First-principles data

With HSE06, we obtain for a Zn_i center in melt-quenched amorphous O-Ta (28.6 at.% Ta, balance O) (site-to-site average) (remark: this method failed its lab check; a learned potential made the glass) a charge-state transition level (+2/0) referenced to the VBM of 4.23 eV and a charge-state transition level (+2/0) under the CBM of 0.66 eV.

Calculations on a Ti_i center in orthorhombic SrTiO3 (Imma) with r²SCAN with HSE06 band edges (remark: further charges may be stable; By its imaginary polar vibration the perfect crystal would distort at 0 K, and these numbers are for the undistorted form) yield a charge-state transition level (+4/+3) referenced to the VBM of 2.64 eV.

Calculations on a Va_Ga center in orthorhombic Ca5Ga6O14 (Cmc21) (Wyck. 8b, frac. coords. 0.24 0.1 0.27) with HSE06 yield an acceptor ionization energy (0/−1) of 1.64 eV, a charge-state transition level (0/−1) under the CBM of 3.27 eV, a charge-state transition level (−1/−3) referenced to the VBM of 2.50 eV and a charge-state transition level (−1/−3) under the CBM of 2.41 eV.

Calculations on a Va_Ti center in baddeleyite TiO2 with HSE06 (remark: further charges may be stable) yield a charge-state transition level (+2/0) referenced to the VBM of 0.87 eV, a charge-state transition level (+2/0) under the CBM of 2.97 eV, a charge-state transition level (0/−4) referenced to the VBM of 1.75 eV and a charge-state transition level (0/−4) under the CBM of 2.08 eV.

Calculations on a H_i center in triclinic Lu5GaS9 (P-1) with DD-RSH-CAM yield a charge-state transition level (+1/−1) referenced to the VBM of 2.46 eV and a charge-state transition level (+1/−1) under the CBM of 0.84 eV.

Calculations on F on Te's site in Cu3Ga3Te4Se2 (C2) (site 4c at 0.08 0.75 0.09) with r²SCAN+rVV10 with HSE06 band edges yield a charge-state transition level (+1/−1) referenced to the VBM of 0.59 eV and a charge-state transition level (+1/−1) under the CBM of 0.72 eV.

Calculations on a Ta_i center in hexagonal BiTa7O19 (P-6c2) with DD-RSH-CAM yield a charge-state transition level (+5/+3) referenced to the VBM of 4.20 eV, a charge-state transition level (+5/+3) under the CBM of 1.04 eV, a charge-state transition level (+3/+1) referenced to the VBM of 4.46 eV and a charge-state transition level (+3/+1) under the CBM of 0.78 eV.

With r²SCAN with HSE06 band edges, we obtain for a Va_As center in scheelite-type LaAsO4 (remark: further charges may be stable) a charge-state transition level (+3/+2) referenced to the VBM of 0.92 eV, a charge-state transition level (+3/+2) under the CBM of 5.36 eV, a charge-state transition level (+2/+1) referenced to the VBM of 2.17 eV, a charge-state transition level (+2/+1) under the CBM of 4.11 eV, a charge-state transition level (+1/0) referenced to the VBM of 2.62 eV and a donor ionization energy (+1/0) of 3.66 eV.

With r²SCAN+rVV10 with HSE06 band edges, we obtain for a H_i center in monoclinic Cu2ZrTe3 (C2/m) an acceptor ionization energy (0/−1) of 0.07 eV and a charge-state transition level (0/−1) under the CBM of 0.23 eV.

Calculations on Cl on S's site in Dy2OS2 (P21/c) (site 4e at 0.18 0.63 0.58) with r²SCAN with HSE06 band edges (remark: 4f levels left out) yield a charge-state transition level (+1/0) referenced to the VBM of 3.45 eV and a donor ionization energy (+1/0) of 0.09 eV.

Calculations on a nearest-neighbor P_N–F_N pair in wurtzite GaN with r2SCAN yield a charge-state transition level (+2/0) referenced to the VBM of 1.69 eV.

With HSE06, we obtain for a nearest-neighbor Va_Al–N_O pair in alpha-Al2O3 (R-3c) (remark: N_O–v_Al(+2) can rearrange into a lower defect; N_O–v_Al can rearrange into a lower defect) a charge-state transition level (+4/+2) referenced to the VBM of 1.15 eV and a charge-state transition level (+4/+2) under the CBM of 6.96 eV.

With HSE06, we obtain for a Lu_La center in melt-quenched amorphous O-La (40 at.% La, balance O) (site-to-site average) (remark: this method failed its lab check; a learned potential made the glass; the carrier often lies away from the defect) an acceptor ionization energy (0/−1) of 4.20 eV and a charge-state transition level (0/−1) under the CBM of 0.54 eV.

Calculations on a Zr_i center in orthorhombic NaRhZrO4 (Imma) with HSE06 yield a charge-state transition level (+4/+3) referenced to the VBM of 1.41 eV, a charge-state transition level (+4/+3) under the CBM of 1.67 eV, a charge-state transition level (+3/+2) referenced to the VBM of 1.75 eV and a charge-state transition level (+3/+2) under the CBM of 1.33 eV.

Calculations on a nearest-neighbor Cl_Te–As_Te pair in zinc-blende CdTe with r2SCAN (remark: the host may rearrange around As_Te–Cl_Te(+2)) yield a charge-state transition level (+2/0) referenced to the VBM of -0.24 eV.

Calculations on a Cu_Mg center in orthorhombic Rb2Mg5As4 (Cmcm) (Wyckoff position 8g (0.14, 0.37, 0.25)) with r²SCAN+rVV10 with HSE06 band edges (remark: further charges may be stable) yield an acceptor ionization energy (0/−1) of 0.77 eV and a charge-state transition level (0/−1) under the CBM of 1.33 eV.

Calculations on O vacancy in YAlO3 (Pnma) (site 4c at 0.48 0.25 0.58) with r²SCAN with HSE06 band edges (remark: further charges may be stable) yield a charge-state transition level (−1/−2) referenced to the VBM of 6.83 eV and a charge-state transition level (−1/−2) under the CBM of 0.53 eV.

With HSE06, we obtain for an Al_Ca center in monoclinic CaAl2O4 (P21/m) a charge-state transition level (+1/0) referenced to the VBM of 4.87 eV, a donor ionization energy (+1/0) of 2.02 eV, an acceptor ionization energy (0/−1) of 5.18 eV, a charge-state transition level (0/−1) under the CBM of 1.70 eV, a charge-state transition level (−1/−2) referenced to the VBM of 6.61 eV and a charge-state transition level (−1/−2) under the CBM of 0.27 eV.

With r²SCAN with HSE06 band edges, we obtain for a N_O center in monoclinic Li2Ti6O13 (C2/m) (Wyckoff site 4i, x = 0.3, y = 0, z = 0.57) (remark: further charges may be stable) a charge-state transition level (+3/−1) referenced to the VBM of 1.81 eV and a charge-state transition level (+3/−1) under the CBM of 2.82 eV.

Calculations on a Sb_Te center in B8 MgTe with r²SCAN+rVV10 with HSE06 band edges yield a charge-state transition level (+2/+1) referenced to the VBM of 0.07 eV, a charge-state transition level (+2/+1) under the CBM of 1.44 eV, an acceptor ionization energy (0/−1) of 0.54 eV and a charge-state transition level (0/−1) under the CBM of 0.97 eV.

Calculations on a Si_Ga center in orthorhombic CaGaO(BO3) (Ccc2) with r²SCAN with HSE06 band edges yield a charge-state transition level (+1/0) referenced to the VBM of 5.18 eV and a donor ionization energy (+1/0) of 0.68 eV.

With HSE06, we obtain for La on Ba's site in Ba2SrTeO6 (R-3) a charge-state transition level (+1/−1) referenced to the VBM of 4.11 eV and a charge-state transition level (+1/−1) under the CBM of 1.17 eV.

Calculations on C on Al's site in amorphous Zr2Al2O7 (mean over sites) with HSE06 (remark: this method failed its lab check; a learned potential made the glass) yield a charge-state transition level (+1/0) referenced to the VBM of 4.54 eV, a donor ionization energy (+1/0) of 0.74 eV, an acceptor ionization energy (0/−1) of 3.13 eV, a charge-state transition level (0/−1) under the CBM of 2.14 eV, a charge-state transition level (+1/−1) referenced to the VBM of 3.83 eV and a charge-state transition level (+1/−1) under the CBM of 1.44 eV.

Calculations on interstitial Al in PKU-5 (Al4B6O15) with HSE06 yield a charge-state transition level (+3/+1) referenced to the VBM of 3.29 eV, a charge-state transition level (+3/+1) under the CBM of 4.47 eV, a charge-state transition level (+1/−1) referenced to the VBM of 4.96 eV, a charge-state transition level (+1/−1) under the CBM of 2.80 eV, a charge-state transition level (−1/−2) referenced to the VBM of 6.90 eV and a charge-state transition level (−1/−2) under the CBM of 0.86 eV.

Calculations on Si vacancy in BaSiO3 (R-3m) (site 6c at 0 0 0.38) with r²SCAN with HSE06 band edges yield a charge-state transition level (−3/−4) referenced to the VBM of 1.67 eV and a charge-state transition level (−3/−4) under the CBM of 3.64 eV.

Calculations on a Va_O center in monoclinic Nd(SO4)(OH) (P21/c) (atomic position 4e: 0.3, 0.67, 0.44) with r²SCAN with HSE06 band edges (remark: 4f levels left out) yield a charge-state transition level (+2/0) referenced to the VBM of 2.63 eV, a charge-state transition level (+2/0) under the CBM of 4.76 eV, an acceptor ionization energy (0/−1) of 6.66 eV and a charge-state transition level (0/−1) under the CBM of 0.72 eV.

With r²SCAN with HSE06 band edges, we obtain for a F_O center in alpha-PbO2-type SnO2 (Pbcn) a charge-state transition level (+1/0) referenced to the VBM of 3.11 eV and a donor ionization energy (+1/0) of 0.02 eV.

With r²SCAN+rVV10 with HSE06 band edges, we obtain for a Sr_i center in tetragonal Sr4As2O (I4/mmm) (remark: further charges may be stable) a charge-state transition level (+2/+1) referenced to the VBM of 1.81 eV, a charge-state transition level (+2/+1) under the CBM of 0.02 eV and a donor ionization energy (+1/0) of 0.01 eV.

Calculations on a S_O center in low-temperature monoclinic BiPO4 (atomic position 4e: 0.18, 0.51, 0.24) with DD-RSH-CAM (remark: further charges may be stable) yield a charge-state transition level (+4/+2) referenced to the VBM of 2.42 eV, a charge-state transition level (+4/+2) under the CBM of 4.07 eV, a charge-state transition level (+2/0) referenced to the VBM of 2.52 eV, a charge-state transition level (+2/0) under the CBM of 3.97 eV, a charge-state transition level (0/−4) referenced to the VBM of 5.69 eV and a charge-state transition level (0/−4) under the CBM of 0.79 eV.

With HSE06, we obtain for magnesium substituting for samarium in Sm(IO3)3 (P2_1/c) (remark: 4f levels left out) a charge-state transition level (+3/+1) referenced to the VBM of 1.01 eV, a charge-state transition level (+3/+1) under the CBM of 3.98 eV, a charge-state transition level (+1/−1) referenced to the VBM of 1.13 eV and a charge-state transition level (+1/−1) under the CBM of 3.86 eV.

Calculations on Cr on Hf's site in amorphous HfO2 (mean over sites) with HSE06 (remark: this method failed its lab check; a learned potential made the glass) yield a charge-state transition level (+1/0) referenced to the VBM of 1.40 eV, a donor ionization energy (+1/0) of 4.22 eV, an acceptor ionization energy (0/−1) of 2.00 eV and a charge-state transition level (0/−1) under the CBM of 3.62 eV.

Calculations on a N_Se center in olivine-type Mg2SiSe4 (4c (0.07, 0.25, 0.74)) with r²SCAN with HSE06 band edges (remark: further charges may be stable) yield an acceptor ionization energy (0/−1) of 0.60 eV and a charge-state transition level (0/−1) under the CBM of 2.47 eV.